At the r²SCAN level, GeMoO₄(301) in #109 shows a surface energy of 1.09 J/m2.
At the r2SCAN + SOC level, p-type transport in Ca₃MgO₄ in #65 shows a Seebeck coefficient α for a doping density of 1e+18/cm³ at 300 K of 640 uV/K, a Seebeck coefficient α for a doping density of 1e+19/cm³ at 300 K of 443 uV/K, a Seebeck coefficient α for a doping density of 1e+20/cm³ at 300 K of 255 uV/K and a Seebeck coefficient α for a doping density of 1e+21/cm³ at 300 K of 106 uV/K.
According to HSE, K2CuCrF6 in Fm-3m (remark: the magnetic order is undecided) has a largest local moment of 2.44 μ_B, a volume magnetization μ_0M of 0.00 T and an energy advantage of parallel spin alignment over the best alternative arrangement of -1 meV per magnetic atom.
At the r2SCAN+rVV10 level, P-3m1 CaMg2Bi2(0001) on R-3c Al2O3(0001) shows a work of separation W_sep of 2.15 J/m2, a minimum distance across the interface d_min of 2.22 angstrom and an interfacial dipole shift of 1.02 eV.
At the the study of adsorption in BEEF-vdW (on RPBE's structures) level, ScIn(101) in #123 shows a BEEF-vdW ensemble standard deviation of the COOH adsorption energy of 0.23 eV, a BEEF-vdW ensemble standard deviation of E_ads(COOH) − E_ads(HCOO) of 0.15 eV and a BEEF-vdW ensemble standard deviation of the HCOO adsorption energy of 0.33 eV.
At the r²SCAN level, Ho₂CoC in #71 (remark: 4f levels left out) shows a computed bandgap of 0.00 eV.
At the r²SCAN level, HfTi3N2 in P-3m1 shows a shear modulus of elasticity of 86.7 GPa, a Young's modulus (Y) of 224 GPa, a Poisson's ratio σ of 0.29, a ρ_calc of 7.35 g cm⁻³, a bulk modulus under hydrostatic loading of 179 GPa and a universal elastic anisotropy (A_U) of 3.6.
At the BLYP level, Ca₂Au₅Al₂ in #123 (under biaxial strain of -1% in the (100) plane) (remark: doubtful) shows an average DOS within approximately ±0.2 eV of the Fermi level of 0.463 states/eV per atom.
At the GGA-PBEsol level, Ga₃AlAs₄ in #8 (remark: without LO-TO splitting) shows a maximum zone-center phonon frequency (no LO-TO splitting) of 348 cm-1.
At the r²SCAN level, Sc7C2Cl10 in C2/m shows a formation energy per atom of -2.06 eV/atom.
According to HSE06 + SOC, electrons as charge carriers in CuCdAlTe₃ in #8 has a Seebeck coefficient α for a doping density of 1e+18/cm³ at 300 K of -246 uV/K, a Seebeck coefficient α for a doping density of 1e+19/cm³ at 300 K of -102 uV/K and a Seebeck coefficient α for a doping density of 1e+20/cm³ at 300 K of -84 uV/K.
At the r²SCAN level, Y3NbO7 in C2221 (at 300 K) shows a median mean free path of heat-carrying phonons of 12 nm, a thermal-conductivity-weighted median phonon group velocity of 3.0 km s⁻¹ and a median τ_ph (heat carriers) of 3.3 ps.
At the r2SCAN+rVV10 level, C13H13N3O2 in P21 shows a formation energy per atom of -0.19 eV/atom.
According to r²SCAN, MoNi₅ in #189 (remark: metallic, and in good metals electrons carry most of the heat) has a K/G of 3.07, a longitudinal acoustic velocity of 6.00 km s⁻¹, a S-wave velocity V_S of 2.86 km s⁻¹, an average acoustic velocity of 3.22 km s⁻¹, a Debye temperature θ_D of 428 K and a κ_L,min of 1.3 W m-1 K-1.
According to r²SCAN, Ag(HF)(NO₃) in #19 has a ρ_calc of 3.93 g cm⁻³, an E_hull (compound itself excluded from the hull) of 20 meV atom⁻¹ and a cohesive energy per atom of 3.44 eV/atom.
At the PET-OMat-S (machine-learned potential) level, RbRuF₆ in #166 shows a volume of 17.5 Å³/atom.
According to r²SCAN, ScSnTe in P4/nmm has a volume of 25.3 Å³/atom.
At the HSE level, BaMgGe in #194 shows a computed minimum vertical gap between the valence and conduction bands of 0.25 eV, a computed fundamental gap including spin–orbit effects of 0.19 eV and a computed SOC-corrected minimum direct gap of 0.19 eV.
At the r2SCAN+DMFT at 600 K with a fixed double counting level, Sc₄TiN₅ in #139 shows a relative DMFT spectral weight of the magnetic ions at the poorer gap edge (taken as 0 for no gap or a gap set by a wide band) of 0.00 %.
According to BEEF-vdW, Sc₂As₂STe₅ in #160 has a formation energy per atom of -0.69 eV/atom.
According to r²SCAN, Mg₂InGe in #11 has an Im ε_inter at ħω = 3 eV of 17 and an Im ε_inter at ħω = 5 eV of 3.8.
According to r²SCAN, antimony-121 Mössbauer spectra of Zr₄C₃Sb in #194 has an isomer shift at Sb nuclei (InSb standard) of 0.12 mm/s, a quadrupole coupling eQV_zz at the Sb site of 10.48 mm/s, an antimony electric field gradient (V_zz) of -23.9 ×10²¹ V/m² and an EFG asymmetry parameter η at the Sb site of 0.00.
According to r²SCAN, Sm3WO6(BO3) in P63 (at 300 K) has an ω at 50% κ_ph accumulation of 47 cm-1 and an ω at 90% κ_ph accumulation of 129 cm-1.
According to r²SCAN, LaMgCu4 in F-43m has a volume-specific absorption cross-section σ_abs/V of a small sphere in H₂O (400–700 nm) of 19 μm²/μm³ and a volume-specific absorption cross-section σ_abs/V of a small sphere in H₂O (700–1350 nm) of 4.4 μm²/μm³.